Calculated properties

formula & symmetry & theory & remark & ΔE_mix vs. Fm-3m CoAl2 and Fm-3m NiAl2 [meV/atom] \\
\hline
tetragonal CoNiAl4 & P4/mmm, tetragonal & LDA & doubtful & -1.796 \\